Calculated properties

## Y₆Sn₂TeSe₃ (space group C2/m)
r²SCAN+rVV10 results
mean interband ε2 from 800 to 2500 nm: 11

## Ti3Pd4Sn2 (space group P-3m1)
DFT-r2SCAN results
mean interband ε2 from 800 to 2500 nm: 32

## ZrMn₄P₂ (space group P4₂/mnm)
DFT-r2SCAN results
mean interband ε2 from 800 to 2500 nm: 38

## Ca3In2Ge4 (space group C2/m)
DFT-r2SCAN results
mean interband ε2 from 800 to 2500 nm: 15

## Y₂Ir₂In (space group Immm)
DFT-r2SCAN results
mean interband ε2 from 800 to 2500 nm: 27

## Ta₂Ru₅ZnB₂ (space group P4/mbm)
DFT-r2SCAN results
mean interband ε2 from 800 to 2500 nm: 21

## Zr₁₀Si₃Sb₃ (space group P-62m)
DFT-r2SCAN results
mean interband ε2 from 800 to 2500 nm: 33

## Ti₅Co₄Au (space group P4/mmm)
DFT-r2SCAN results
mean interband ε2 from 800 to 2500 nm: 29

## NiSnAs (space group P2₁/c)
DFT-r2SCAN results
mean interband ε2 from 800 to 2500 nm: 36

## FeNi₂PtN (space group P4/mmm)
DFT-r2SCAN results
mean interband ε2 from 800 to 2500 nm: 37

## Y₄ZrSb₅ (space group I4/m)
r²SCAN+rVV10 results
mean interband ε2 from 800 to 2500 nm: 9.5

## Sc₄InS₂ (space group Cmcm)
DFT-r2SCAN results
mean interband ε2 from 800 to 2500 nm: 26

## Hf₃Rh₄Si₄ (space group Immm)
DFT-r2SCAN results
mean interband ε2 from 800 to 2500 nm: 22

## NbMn₄P₂ (space group P4₂/mnm)
DFT-r2SCAN results
mean interband ε2 from 800 to 2500 nm: 48

## La₄SiPBr₂ (space group P2/m)
r²SCAN+rVV10 results
mean interband ε2 from 800 to 2500 nm: 10

## ThPtGa (space group P-62m)
DFT-r2SCAN results
mean interband ε2 from 800 to 2500 nm: 31

## CaLa4P5 (space group Immm)
r²SCAN+rVV10 results
mean interband ε2 from 800 to 2500 nm: 6.7

## CeCr₂B₆ (space group Immm)
DFT-r2SCAN results
mean interband ε2 from 800 to 2500 nm: 48

## HfNbGaC (space group P-3m1)
DFT-r2SCAN results
mean interband ε2 from 800 to 2500 nm: 33

## La2Pt3 (space group Fdd2)
DFT-r2SCAN results
mean interband ε2 from 800 to 2500 nm: 42

## Ca₆SbO₈ (space group Fm-3m)
DFT-r2SCAN results
mean interband ε2 from 800 to 2500 nm: 0.00

## Y₃IrGa₃Sn₂ (space group P-62m)
DFT-r2SCAN results
mean interband ε2 from 800 to 2500 nm: 12

## Ho₃Cu₄Ge₄ (space group Immm)
DFT-r2SCAN results
mean interband ε2 from 800 to 2500 nm: 18

## Zr3C2As (space group P63/mmc)
DFT-r2SCAN results
mean interband ε2 from 800 to 2500 nm: 13